Calculated properties

crystal & symmetry & functional & result \\
\hline
SmCoGa & P4/nmm & PET-OMat-S (machine-learned potential) & volume of the conventional unit cell 118.9 Å³; number of atoms in the cell 6; volume per atom 19.82 Å³ \\
Cs3H2F & Immm & r²SCAN+D3(BJ)-ATM & volume of the conventional unit cell 355.3 Å³; number of atoms in the cell 12 \\
rock-salt VN & - & rev-vdW-DF2 & volume of the conventional unit cell 68.97 Å³; number of formula units Z 4 \\
CoNi2Pd & P4/mmm & GGA-PBEsol & volume of the conventional unit cell (Z = 1) 46.09 Å³ \\